Computed values

Task: estimate the r2SCAN result for Pt2GeSi2 [P21/m].
Answer: permittivity at 633 nm (ε1) -1.7 and permittivity at 633 nm (ε2) 20

Q: What does r2SCAN give for Bi₂PdO₄ [I4cm]?
A: The permittivity at 633 nm (ε1) is 7.5 and the permittivity at 633 nm (ε2) is 1.6.

Task: estimate the r2SCAN result for Sr₂Pt₇AlP₃ [I4̄m2].
Answer: permittivity at 633 nm (ε1) -0.76 and permittivity at 633 nm (ε2) 20

Q: What does r2SCAN give for MgHfAu2 [Fm-3m]?
A: The permittivity at 633 nm (ε1) is -5.1 and the permittivity at 633 nm (ε2) is 8.1.